Computed values

| Formula | Symmetry | Case | Method | Remark | Result |
|---|---|---|---|---|---|
| ordered Mg0.5Hg0.5Se | P3m1 | Li_Hg, under the most favorable growth conditions for the defect | r2SCAN+rVV10 with HSE06 band edges | further charges may be stable | formation energy with Fermi level at valence band top (charge +1) 0.65 eV; formation energy with Fermi level at valence band top (charge -1) 0.87 eV |
| CuMnO6Te | P4_2nm | T/K = 300 | r2SCAN+U | - | lattice thermal conductivity 10 W/(m K); isotopically pure lattice thermal conductivity 10 W/(m K); lattice thermal conductivity in 100 nm grains 7.2 W/(m K); lattice thermal diffusivity 3.4 mm²/s; isochoric heat capacity 2.98 MJ/(m³ K); heat capacity weighted anharmonic linewidth percent of frequency 1.3 |
| C14H18ClCuN4S2 | P-1 | - | r2SCAN+rVV10 | - | calculated least direct gap 1.21 eV |
| Ti2Sb | I4/mmm | - | DFT (r2SCAN) | - | density 6.35 g/cm³ |
| GePt2Sr2 | C2/c | - | DFT (r2SCAN) | - | interband ε2 (3 eV) 9.3; interband ε2 (5 eV) 7.5 |
| HfZrBiP | P63mc | - | DFT (r2SCAN) | - | states at the Fermi level per eV per atom of its element (Hf 5d) 0.39; states at the Fermi level per eV per atom of its element (Zr 4d) 0.46; states at the Fermi level per eV per atom of its element (Bi 6s) 0.007; states at the Fermi level per eV per atom of its element (Bi 6p) 0.048; states at the Fermi level per eV per atom of its element (P 3p) 0.020 |
| eta-Fe3NNb3 | Fd-3m | - | DFT (r2SCAN) | - | states at the Fermi level per eV per atom of its element (Nb 4d) 0.63; states at the Fermi level per eV per atom of its element (Fe 3d) 0.20; states at the Fermi level per eV per atom of its element (N 2p) 0.060 |
| Cu2Na2O11Si4 | P-1 | T/K = 600 | DFT (r2SCAN) | - | median free path (heat carriers) 2.3 nm; median speed (heat carriers) 2.8 km/s; median lifetime (heat carriers) 0.76 ps |
| GeIrP | Pmn2_1 | - | r2SCAN with spin–orbit coupling | The undoped crystal's own electrons and holes change the coefficient by 10 μV/K or more up to 10¹⁸ per cm³ at 300 K, up to 10¹⁹ at 600 K and up to 10²⁰ at 900 K, and the second set's often at heavier doping and lower temperature too. Those values hang on the gap, and on giving electrons and holes the same relaxation time. r2SCAN usually makes a gap too narrow. HSE06 gives these bands a gap of 0.45 eV | undoped Seebeck coefficient (300 K) 135 μV/K; undoped Seebeck coefficient (600 K) 105 μV/K; undoped Seebeck coefficient (900 K) 93 μV/K |
| BaNbO3(100) [Pm-3m] covered by TiSe2(0001) [P-3m1] | - | - | r2SCAN+rVV10 | - | work of separation 1.52 J/m²; shortest distance across 3.11 Å; contact potential 3.18 eV |
| SrCuV2O7 | Pnma | - | r2SCAN+U | - | field gradient Vzz (Sr) -4.67 ×10²¹ V/m²; field gradient's asymmetry (Sr) 0.49; quadrupole coupling size (Sr) 34.4 MHz; highest NQR line (Sr) 5.62 MHz; field gradient Vzz (Cu) -19.3 ×10²¹ V/m²; field gradient's asymmetry (Cu) 0.00 |
| Ge(110) [Fd-3m] covered by AlF3(11-20) [R-3c], fit 2 | - | - | r2SCAN+rVV10 | - | work of separation 0.605 J/m²; shortest distance across 2.05 Å; interface dipole 1.81 eV |
| Hf2Nb2In | I4/mmm | - | DFT (r2SCAN) | - | states at Fermi level with spin-orbit coupling 0.81 per eV per atom |
| Hg2ZnTe3 | Cc | Fe on Zn's site, in the growth that favours it most | r2SCAN+rVV10 with HSE06 band edges | - | formation energy with Fermi level in mid gap 0.35 eV |
| ordered Ga0.25Al0.75As0.75Sb0.25 | Cm | - | DFT-PBEsol | - | longitudinal speed of sound in a polycrystal 5.213 km/s; transverse speed of sound in a polycrystal 2.952 km/s; elastic Debye temperature 337.8 K |
| Cl4FeNa2 | Pbam | - | r2SCAN+U | - | hole mass (along c) 6.9 m_e; hole mass (along a) 46 m_e |